With r²SCAN+rVV10, we obtain for NaHF2 (01-12) (R-3m) on top of InTaO4 (010) (P2/c) a work of separation per unit area of 0.617 J/m^2, a shortest interatomic distance across the interface of 2.19 angstrom and an interface dipole of -0.914 eV. With r²SCAN+rVV10, we obtain for Cd(0001) on YOF(0001) (rhombohedral oxyfluoride structure) (remark: this method failed a lab check: a work of adhesion's change between two substrates) an interface separation energy of 0.37 J/m^2, a metal–substrate work of adhesion Wa (not exceeding 2σ_metal) of 0.37 J/m^2 and an angle of contact of 101 degrees. With r²SCAN+rVV10, we obtain for R-3c Ti2O3(0001) on Fm-3m SrO(100) (remark: this method failed a lab check: work of separation) a work of separation per unit area of 1.85 J/m^2. With r²SCAN+rVV10, we obtain for PrNbO4 (010) (C2/c) on top of Mg2Si (111) (Fm-3m) a work of separation per unit area of 0.80 J/m^2, a shortest interatomic distance across the interface of 2.01 angstrom and an interface dipole of -0.18 eV. Calculations on TmAu (110) (Pm-3m) on top of CaCrO4 (101) (I4_1/amd) with r²SCAN+rVV10 (remark: this method failed a lab check: work of separation) yield a work of separation per unit area of 3.20 J/m^2. Calculations on Fm-3m Th(100) on Pnma Ni2Si(100) with r²SCAN+rVV10 yield a work of separation per unit area of 3.95 J/m^2, a shortest interatomic distance across the interface of 2.84 angstrom and a contact potential difference of -1.31 eV. With r²SCAN+rVV10, we obtain for Fm-3m Pt(110) on F-43m CuBr(110) (remark: this method failed a lab check: work of separation) a work of separation per unit area of 1.53 J/m^2. Calculations on P213 RuSi(110) on P3221 SiO2(01-11) with r²SCAN+rVV10 yield a work of separation per unit area of 1.39 J/m^2, a shortest interatomic distance across the interface of 1.67 angstrom and an interface dipole of 0.22 eV. Calculations on AgAlTe2 (103) (I-42d) on top of MoS2 (0001) (R3m) with r²SCAN+rVV10 yield a work of separation per unit area of 0.23 J/m^2, a shortest interatomic distance across the interface of 2.65 angstrom and an interface dipole of 0.21 eV. With r²SCAN+rVV10, we obtain for SrBi2Ta2O9 (100) (Cmc2_1) on top of BaWO4 (001) (I4_1/a) a work of separation per unit area of 1.14 J/m^2, a shortest interatomic distance across the interface of 2.48 angstrom and an interface dipole of 1.38 eV. With r²SCAN+rVV10, we obtain for Pd4S (110) (P-42_1c) on top of Si3N4 (10-10) (P6_3/m) (remark: this method failed a lab check: work of separation) a work of separation per unit area of 2.68 J/m^2. Calculations on MoTe2 (001) (P2_1/m) on top of Rb2HgO2 (001) (I4/mmm) with r²SCAN+rVV10 (remark: this method failed a lab check: work of separation) yield a work of separation per unit area of 0.26 J/m^2. With r²SCAN+rVV10, we obtain for GdInO3 (10-10) (P6_3cm) on top of As2Se3 (010) (P2_1/c) a work of separation per unit area of 0.433 J/m^2, a shortest interatomic distance across the interface of 2.76 angstrom and an interface dipole of 0.0332 eV. Calculations on HfO2 (001) (Pbca) on top of Sc2O3 (100) (Ia-3) with r²SCAN+rVV10 yield a work of separation per unit area of 2.10 J/m^2, a shortest interatomic distance across the interface of 2.03 angstrom and an interface dipole of 0.56 eV. With r²SCAN+rVV10, we obtain for I4/mcm CuAl2(211) on Pm-3m LaZn(100) a work of separation per unit area of 2.48 J/m^2, a shortest interatomic distance across the interface of 2.43 angstrom and a contact potential difference of 0.19 eV. Calculations on OsSb2 (010) (Pnnm) on top of CaPdF6 (01-12) (R-3) with r²SCAN+rVV10 yield a work of separation per unit area of 1.70 J/m^2, a shortest interatomic distance across the interface of 1.98 angstrom and an interface dipole of -1.30 eV.